| Compound | Functional | Work of separation [J/m²] | Shortest distance across [Å] | Interface dipole [eV] |
|---|---|---|---|---|
| I-42d AgInSe2(110) on Fm-3m K2S(111), fit 2 | r2SCAN+rVV10 | 0.361 | 2.41 | 1.71 |